Formula  Symmetry  Theory  Result
orthorhombic Sr₂Au₃Ga  Pmm2, #25  r2SCAN meta-GGA  unit cell volume (6 atoms) 151.9 Å³
fcc calcium metal  Fm3̄m, #225  DFT-LDA  unit cell volume 152.0 Å³; number of atoms in the cell 4
tetragonal Sr₃Ta₂O₇  I4/mmm, #139  HSE06 hybrid DFT  unit cell volume 333.1 Å³; number of atoms in the cell 24
cubic LiLaS₂  Fd3̄m, #227  r2SCAN meta-GGA  unit cell volume (64 atoms) 1523 Å³; volume per atom 23.80 Å³
orthorhombic ordered Ge₀.₂₅Sn₀.₇₅O₂  Cmmm, #65  DFT (PBE)  unit cell volume (24 atoms) 284.9 Å³; volume per atom 11.87 Å³
HfTi2B6  P6/mmm  optB86b-vdW  unit cell volume 81.19 Å³; number of formula units Z 1; volume per atom 9.021 Å³
triclinic BiAl₄Sn₃P₄S₂₀Br  P1, #1  r2SCAN+rVV10  unit cell volume (33 atoms) 853.1 Å³
In3Al2BP6  P3m1  GFN1-xTB (tight binding)  unit cell volume (12 atoms) 269.6 Å³